MoO3/MgAl2S4 vdW heterojunction | r2SCAN+rVV10 (remark: unreliable, as it has next to no gap) | areal binding energy 11.45 meV/Å^2
BiOCl/PtTeSe vdW heterojunction | r2SCAN+rVV10 | areal binding energy 12.5 meV/Å^2 | interlayer distance 3.39 angstrom | interface dipole -0.0711 eV
MgCl2/GeBi2Te4 vdW heterojunction | r2SCAN+rVV10 | areal binding energy 10.2 meV/Å^2 | interlayer distance 3.56 angstrom | interface dipole -0.118 eV
Bi2Te2S/GeBi2Te4 vdW heterojunction | r2SCAN+rVV10 | areal binding energy 14.66 meV/Å^2 | interlayer distance 3.601 angstrom
phosphorene/GaSe vdW heterojunction | r2SCAN+rVV10 | areal binding energy 15.7 meV/Å^2 | interlayer distance 3.54 angstrom | interface dipole 0.105 eV
HfS3/MoS2 vdW heterojunction | r2SCAN+rVV10 | areal binding energy 17.93 meV/Å^2 | interlayer distance 3.351 angstrom | interface dipole -0.069 eV
Ca(OH)2/arsenene vdW heterojunction | r2SCAN+rVV10 | areal binding energy 11.5 meV/Å^2 | interlayer distance 2.48 angstrom | interface dipole -0.222 eV
HfS2/SnSe2 vdW heterojunction | r2SCAN+rVV10 | areal binding energy 13.2 meV/Å^2 | interlayer distance 3.41 angstrom | interface dipole 0.0470 eV
WSSe/Mo0.25W0.75S2 vdW heterojunction | r2SCAN+rVV10 | areal binding energy 18.05 meV/Å^2 | interlayer distance 3.474 angstrom | interface dipole -0.065 eV
BiTeCl/PtO2 vdW heterojunction | r2SCAN+rVV10 | areal binding energy 12.20 meV/Å^2 | interlayer distance 2.887 angstrom
MoSTe/Mo0.75W0.25S2 vdW heterojunction | r2SCAN+rVV10 | areal binding energy 17.93 meV/Å^2 | interlayer distance 3.726 angstrom | interface dipole -0.113 eV
ZrNBr on PbI2 | r2SCAN+rVV10 | areal binding energy 10.1 meV/Å^2 | interlayer distance 3.62 angstrom | interface dipole -0.0132 eV